Simulation summary

Within r2SCAN, BaCa2Ga2Al2 (space group R-3m, no. 166) is found to have an interband contribution to ε2 at 3 eV of 12 and an interband contribution to ε2 at 5 eV of 5.4.
BaAg3In4 (space group P4/mmm) was studied in r2SCAN, where its interband contribution to ε2 at 0.5 eV equals 48, its interband contribution to ε2 at 0.75 eV equals 41, its interband contribution to ε2 at 1 eV equals 43, its interband contribution to ε2 at 1.25 eV equals 40, its interband contribution to ε2 at 1.5 eV equals 32 and its interband contribution to ε2 at 2 eV equals 9.4.
Ca2Ir4Ga3Al (space group P-4m2) was studied in r2SCAN, where its interband contribution to ε2 at 0.5 eV equals 55, its interband contribution to ε2 at 0.75 eV equals 41, its interband contribution to ε2 at 1 eV equals 36, its interband contribution to ε2 at 1.25 eV equals 30, its interband contribution to ε2 at 1.5 eV equals 25 and its interband contribution to ε2 at 2 eV equals 22.
AgPd5Se8 (space group F-43m, no. 216) was studied in r2SCAN, where its interband contribution to ε2 at 0.5 eV equals 23, its interband contribution to ε2 at 0.75 eV equals 26, its interband contribution to ε2 at 1 eV equals 36, its interband contribution to ε2 at 1.25 eV equals 27, its interband contribution to ε2 at 1.5 eV equals 27 and its interband contribution to ε2 at 2 eV equals 18.
Ba2In6Sn3 (space group P-62m, no. 189) was studied in r2SCAN, where its interband contribution to ε2 at 0.5 eV equals 77, its interband contribution to ε2 at 0.75 eV equals 57, its interband contribution to ε2 at 1 eV equals 43, its interband contribution to ε2 at 1.25 eV equals 38, its interband contribution to ε2 at 1.5 eV equals 35 and its interband contribution to ε2 at 2 eV equals 25.
SrCa2PdPt6B2 (space group R-3m, no. 166) was studied in r2SCAN, where its interband contribution to ε2 at 3 eV equals 9.9 and its interband contribution to ε2 at 5 eV equals 5.7.
Within r2SCAN, YPd2Cu2Ag (space group Imm2) is found to have an interband contribution to ε2 at 0.5 eV of 23, an interband contribution to ε2 at 0.75 eV of 36, an interband contribution to ε2 at 1 eV of 50, an interband contribution to ε2 at 1.25 eV of 43, an interband contribution to ε2 at 1.5 eV of 31 and an interband contribution to ε2 at 2 eV of 21.
Within r2SCAN, La3Au2Zn9 (space group Immm, no. 71) is found to have an interband contribution to ε2 at 3 eV of 8.4 and an interband contribution to ε2 at 5 eV of 7.4.
Within r2SCAN, Fe2NbGe (space group Fm-3m, no. 225) is found to have an interband contribution to ε2 at 0.5 eV of 29, an interband contribution to ε2 at 0.75 eV of 24, an interband contribution to ε2 at 1 eV of 23, an interband contribution to ε2 at 1.25 eV of 24, an interband contribution to ε2 at 1.5 eV of 24 and an interband contribution to ε2 at 2 eV of 23.
Within r2SCAN, La2Pt3Ga5 (space group Ibam, no. 72) is found to have an interband contribution to ε2 at 0.5 eV of 80, an interband contribution to ε2 at 0.75 eV of 55, an interband contribution to ε2 at 1 eV of 35, an interband contribution to ε2 at 1.25 eV of 29, an interband contribution to ε2 at 1.5 eV of 23 and an interband contribution to ε2 at 2 eV of 13.
Within r2SCAN, YbRu2P2 (space group I4/mmm, no. 139) is found to have an interband contribution to ε2 at 3 eV of 13 and an interband contribution to ε2 at 5 eV of 8.6.
CaPtBi (space group P6_3mc, no. 186) was studied in r2SCAN, where its interband contribution to ε2 at 3 eV equals 15 and its interband contribution to ε2 at 5 eV equals 7.6.
Within r2SCAN, Sr4CaAu5 (space group P4/mmm, no. 123) is found to have an interband contribution to ε2 at 3 eV of 7.9 and an interband contribution to ε2 at 5 eV of 4.5.
HfIr6Zn5 (space group Cmmm, no. 65) was studied in r2SCAN, where its interband contribution to ε2 at 3 eV equals 14 and its interband contribution to ε2 at 5 eV equals 8.5.
CaGaTeO5 (space group C2/c, no. 15) was studied in r2SCAN, where its interband contribution to ε2 at 3 eV equals 0.23 and its interband contribution to ε2 at 5 eV equals 1.3.
Within r2SCAN, Ca3Y3Pt4 (space group Amm2, no. 38) is found to have an interband contribution to ε2 at 3 eV of 9.4 and an interband contribution to ε2 at 5 eV of 6.5.
SrPtGa (space group Pnma, no. 62) was studied in r2SCAN, where its interband contribution to ε2 at 0.5 eV equals 64, its interband contribution to ε2 at 0.75 eV equals 41, its interband contribution to ε2 at 1 eV equals 30, its interband contribution to ε2 at 1.25 eV equals 18, its interband contribution to ε2 at 1.5 eV equals 13 and its interband contribution to ε2 at 2 eV equals 14.
Ba2Zn4Ge3Bi (space group P-4m2) was studied in r2SCAN, where its interband contribution to ε2 at 3 eV equals 18 and its interband contribution to ε2 at 5 eV equals 6.4.
Within r2SCAN+rVV10, BaYbMgAs2 (space group Cmc21) is found to have an interband contribution to ε2 at 0.5 eV of 9.6, an interband contribution to ε2 at 0.75 eV of 7.1, an interband contribution to ε2 at 1 eV of 4.3, an interband contribution to ε2 at 1.25 eV of 2.6, an interband contribution to ε2 at 1.5 eV of 2.6 and an interband contribution to ε2 at 2 eV of 2.5.
W6B4C (space group Pbam) was studied in r2SCAN, where its interband contribution to ε2 at 0.5 eV equals 80, its interband contribution to ε2 at 0.75 eV equals 54, its interband contribution to ε2 at 1 eV equals 47, its interband contribution to ε2 at 1.25 eV equals 43, its interband contribution to ε2 at 1.5 eV equals 42 and its interband contribution to ε2 at 2 eV equals 35.
Sr3Al2Ge3 (space group Cmcm) was studied in r2SCAN, where its interband contribution to ε2 at 3 eV equals 20 and its interband contribution to ε2 at 5 eV equals 6.4.
Within r2SCAN, NiPtSn2 (space group P-3m1) is found to have an interband contribution to ε2 at 0.5 eV of 26, an interband contribution to ε2 at 0.75 eV of 21, an interband contribution to ε2 at 1 eV of 23, an interband contribution to ε2 at 1.25 eV of 24, an interband contribution to ε2 at 1.5 eV of 14 and an interband contribution to ε2 at 2 eV of 11.
Within r2SCAN, Zr2N (space group P4_2/mnm, no. 136) is found to have an interband contribution to ε2 at 0.5 eV of 23, an interband contribution to ε2 at 0.75 eV of 27, an interband contribution to ε2 at 1 eV of 26, an interband contribution to ε2 at 1.25 eV of 21, an interband contribution to ε2 at 1.5 eV of 16 and an interband contribution to ε2 at 2 eV of 13.
Mg3HfNi8 (space group R3m, no. 160) was studied in r2SCAN, where its interband contribution to ε2 at 0.5 eV equals 113, its interband contribution to ε2 at 0.75 eV equals 54, its interband contribution to ε2 at 1 eV equals 41, its interband contribution to ε2 at 1.25 eV equals 36, its interband contribution to ε2 at 1.5 eV equals 28 and its interband contribution to ε2 at 2 eV equals 17.
LuZn12 (space group I4/mmm, no. 139) was studied in r2SCAN, where its interband contribution to ε2 at 3 eV equals 19 and its interband contribution to ε2 at 5 eV equals 4.3.
Ti (space group Cmcm, no. 63) was studied in r2SCAN, where its interband contribution to ε2 at 3 eV equals 17 and its interband contribution to ε2 at 5 eV equals 6.6.
InGaS2 (space group I4/mcm, no. 140) was studied in r2SCAN, where its interband contribution to ε2 at 3 eV equals 3.8 and its interband contribution to ε2 at 5 eV equals 12.
Within r2SCAN, Sr2MgSn2 (space group C2/m) is found to have an interband contribution to ε2 at 3 eV of 15 and an interband contribution to ε2 at 5 eV of 4.6.
MgRh3 (space group Imm2, no. 44) was studied in r2SCAN, where its interband contribution to ε2 at 3 eV equals 14 and its interband contribution to ε2 at 5 eV equals 5.1.
NbNi12Ge3 (space group P4/mmm, no. 123) was studied in r2SCAN, where its interband contribution to ε2 at 0.5 eV equals 34, its interband contribution to ε2 at 0.75 eV equals 57, its interband contribution to ε2 at 1 eV equals 61, its interband contribution to ε2 at 1.25 eV equals 61, its interband contribution to ε2 at 1.5 eV equals 54 and its interband contribution to ε2 at 2 eV equals 26.
Y8PSe4S3 (space group R-3m, no. 166) was studied in r2SCAN, where its interband contribution to ε2 at 0.5 eV equals 74, its interband contribution to ε2 at 0.75 eV equals 19, its interband contribution to ε2 at 1 eV equals 7.5, its interband contribution to ε2 at 1.25 eV equals 17, its interband contribution to ε2 at 1.5 eV equals 15 and its interband contribution to ε2 at 2 eV equals 4.5.
CaCoZnGa2 (space group P4/mmm) was studied in r2SCAN, where its interband contribution to ε2 at 3 eV equals 18 and its interband contribution to ε2 at 5 eV equals 6.8.